Fe2PdAl3 (P-3m1) by DFT (PBEsol) → density of states within about 0.4 eV of the Fermi level 0.777 states/eV per atom, shear modulus (Hill average) 115.2 GPa, Young's modulus (Hill average) 286.7 GPa, highest zone-centre vibration of the computed cell 368.2 cm⁻¹, energy of mixing from FeAl and PdAl in the Pm-3m structure 2.773 meV/atom, Poisson's ratio (Hill average) 0.244